Within r²SCAN, hexagonal Mg3Pd2PtZn3 (P-62m, No. 189) is found to have an interband ε2 (0.5 eV) of 91, an interband ε2 (0.75 eV) of 55, an interband ε2 (1 eV) of 34, an interband ε2 (1.25 eV) of 21, an interband ε2 (1.5 eV) of 13 and an interband ε2 (2 eV) of 8.8.
Within r²SCAN, KVOBr3Cl (P1) (+1.5% biaxial strain in the (001) plane, other dimensions held) (remark: doubtful) is found to have a mean electronic relative permittivity of 3.864 and a long-wavelength refractive index (mean over directions) of 1.966.
Within r²SCAN, ZrTi5Zn6 (Immm) is found to have a mean Bader basin volume (Zr) of 16.1 Å³, a mean Bader basin volume (Ti) of 12.3 Å³ and a mean Bader basin volume (Zn) of 18.7 Å³.
Sn3Si5C6Ge2 (P1) was studied in HSE, where its density of states within about 0.4 eV of the Fermi level equals 0.104 states/eV per atom.
D023 titanium trialuminide (I4/mmm, No. 139) was studied in r²SCAN, where its colour CIELAB (L*) equals 81, its colour CIELAB (a*) equals -3, its colour CIELAB (b*) equals 6 and its colour CIELAB (C*) equals 6.
NaMgF3 (Pnma) was studied in r²SCAN, where its highest polar longitudinal frequency equals 596 cm-1.
Within r²SCAN, monoclinic ordered CuAlTe0.5Se1.5 (C2, No. 5) is found to have a formation energy of -0.7 eV/atom.
Within r²SCAN, monoclinic CuZn2 (C2/m, No. 12) is found to have an absorption of a small sphere in water (400 to 700 nm) of 16 μm²/μm³ and an absorption of a small sphere in water (700 to 1350 nm) of 1.5 μm²/μm³.
monoclinic SrCa3N (P21/c, No. 14) was studied in r2SCAN+rVV10, where its energy above hull equals 75 meV/atom, its cohesive energy equals 3.16 eV/atom and its density equals 2.31 g/cm³.
Within r²SCAN, Sn-119 Mossbauer data on hexagonal ScIrSn (P-62m, No. 189) is found to have an isomer shift against CaSnO3 or SnO2 (Sn) of 1.55 mm/s, a quadrupole splitting (Sn) of -1.02 mm/s, a field gradient Vzz (Sn) of 12.2 ×10²¹ V/m² and a field gradient's asymmetry (Sn) of 0.26.
triclinic AgNp4O12 (P-1, No. 2) was studied in r²SCAN, where its hole mass (at 9° from the normal to the bc plane) equals 12 m_e and its hole mass (at 5° from [01−1]) equals 14 m_e.
Within r2SCAN+rVV10, monoclinic AgZn2Te3 (Cc, No. 9) (remark: metallic, and in good metals electrons carry most of the heat) is found to have a bulk over shear modulus of 4.67, a longitudinal sound speed of 3.31 km/s, a transverse sound speed of 1.35 km/s, a mean sound speed of 1.53 km/s, a Debye temperature of 148 K and a minimum lattice thermal conductivity of 0.36 W/(m K).
Within r2SCAN+U, Na2NiAlF7 weberite is found to have a highest phonon frequency of 713 cm-1 and a highest longitudinal phonon frequency at gamma of 709 cm-1.
Within r2SCAN, from the optical spectrum, tetragonal BaMgIn3 (I-4m2, No. 119) is found to have a plasma energy of the free electrons of 3.91 eV.
Within r²SCAN, Ni3Zn2Ge (Cmmm) is found to have a volume of 12 Å³/atom.
triclinic BiSb3P4O4 (P1, No. 1) was studied in B3PW91, where its computed smallest direct gap equals 1.477 eV.
Within r²SCAN, orthorhombic Zr6Ru5Pd (Immm, No. 71) is found to have an absorption of a small sphere in water (400 to 700 nm) of 12 μm²/μm³ and an absorption of a small sphere in water (700 to 1350 nm) of 5.5 μm²/μm³.
trigonal Ti3Au4Al2 (P-3m1, No. 164) was studied in r²SCAN, where its plasma frequency equals 3.14 eV, its rms Fermi velocity equals 3.91 ×10⁵ m/s, its resistivity times mean free path equals 20.8 ×10⁻¹⁶ Ω m², its lowest plasma frequency equals 3.02 eV, its highest plasma frequency equals 3.20 eV and its resistivity times mean free path along best axis equals 20.3 ×10⁻¹⁶ Ω m².
S vacancy in Zn4Se3S (P-43m) was studied in HSE (remark: further charges may be stable), where its transition level above valence band (+2/0) equals 1.56 eV, its transition level below conduction band (+2/0) equals 1.03 eV, its transition level above valence band (0/-2) equals 2.52 eV and its transition level below conduction band (0/-2) equals 0.06 eV.
Hf4Nb2C3S3 (C2/c) was studied in r²SCAN, where its states at the Fermi level per eV per atom of its element (Hf 5d) equals 0.51, its states at the Fermi level per eV per atom of its element (Nb 4d) equals 0.77, its states at the Fermi level per eV per atom of its element (C 2p) equals 0.069 and its states at the Fermi level per eV per atom of its element (S 3p) equals 0.078.
Fm-3m ScAs(100) on P3121 Te(10-10) was studied in r2SCAN+rVV10 (remark: this method failed a lab check: work of separation), where its work of separation equals 0.48 J/m².
Tl2PbZrS4 (C2/c) was studied in HSE, where its computed band gap equals 1.4 eV.
Within r²SCAN, orthorhombic Sc4CS3 (Pnnm, No. 58) is found to have a density of 3.59 g/cm³, an energy above competing phases of 7 meV/atom and a states at Fermi level of 0.42 per eV per atom.
Within r²SCAN, tetragonal Nb2FePtSn2 (I-42d, No. 122) is found to have a rms displacement along one axis at 298 K (Nb) of 0.062 Å, a rms displacement along one axis at 298 K (Fe) of 0.064 Å, a rms displacement along one axis at 298 K (Pt) of 0.060 Å and a rms displacement along one axis at 298 K (Sn) of 0.065 Å.